Simulation summary

Compound, Space group, Functional, Absorption of a small sphere in water (400 to 700 nm) [μm²/μm³], Absorption of a small sphere in water (700 to 1350 nm) [μm²/μm³]
YRu2Ga2B, P4/mmm, DFT-r2SCAN, 15, 7.4
In-Ga-Sn compound In6Ga8Sn, R-3, DFT-r2SCAN, 9.6, 2.2
copper zirconium selenide (CuZr4Se8), F-43m, DFT-r2SCAN, 16, 2.3
Ba-Zn-Al compound BaZn2Al2, I4/mmm, DFT-r2SCAN, 15, 7.4
barium silver germanide (Ba3Ag2Ge2), C2/m, DFT-r2SCAN, 21, 7.3
NbFeRuSn, F-43m, DFT-r2SCAN, 8.2, 3.6
uranium ruthenium antimonide (URuSb2), P4/nmm, DFT-r2SCAN, 15, 4.5
Ca-Pt-In compound Ca2Pt2In3, C2/m, DFT-r2SCAN, 23, 5.3
Mg-W-Pt compound MgWPt6, Fm-3m, DFT-r2SCAN, 9.0, 3.6
ordered VW0.5Mo2.5, I4/mmm, DFT-r2SCAN, 10, 3.8
Sr-Cu-Zn-Ga compound SrCuZn2Ga, Imm2, DFT-r2SCAN, 24, 3.7
Y-Ni-Au-Al compound Y2NiAu3Al4, P-4m2, DFT-r2SCAN, 24, 6.1
calcium rhodium phosphide (Ca2Rh3P3), Immm, DFT-r2SCAN, 19, 5.0
Sc-Ru-In compound Sc6Ru5In, Immm, DFT-r2SCAN, 15, 6.4
Ag-Zn-Al compound AgZn3Al2, Pmc2_1, DFT-r2SCAN, 4.7, 1.6
Ti-Mn-Co compound TiMn2Co, F-43m, DFT-r2SCAN, 12, 3.4
Pt-Cu-Zn compound Pt3CuZn, C2/c, DFT-r2SCAN, 16, 4.0
Pd-Zn compound PdZn4, Cmmm, DFT-r2SCAN, 13, 3.4
Mg2In9Sn, P4/mmm, DFT-r2SCAN, 3.4, 0.86
Y-Sc-Pd-Cu compound YScPdCu, F-43m, DFT-r2SCAN, 32, 8.3
Pa-Pt-Al compound PaPt2Al, P6_3/mmc, DFT-r2SCAN, 15, 6.1
Sm-Ni-Ga compound SmNiGa, Pnma, DFT-r2SCAN, 18, 6.2
strontium bismuth antimonide (SrBiSb2), P4/mmm, r²SCAN+rVV10, 14, 2.3
BaIn3Ge, I4mm, DFT-r2SCAN, 13, 3.9
Li2Sn5, P4/mbm, DFT-r2SCAN, 5.7, 1.5
Zr4AgN2, Cmcm, DFT-r2SCAN, 17, 5.4
Hf2CuGa3, Cm, DFT-r2SCAN, 12, 5.7
Ca-In-Sn compound Ca4In2Sn5, P2/m, DFT-r2SCAN, 17, 2.9
La-Au-Ga compound La3Au2Ga3, Cmcm, DFT-r2SCAN, 21, 6.0
La-Cu-Ag compound LaCu4Ag8, I4/mmm, DFT-r2SCAN, 27, 2.5
manganese silicide (Mn3Si), Fm-3m, DFT-r2SCAN, 6.7, 5.9
Ag-Cu-In compound Ag2CuIn, I-4m2, DFT-r2SCAN, 21, 1.8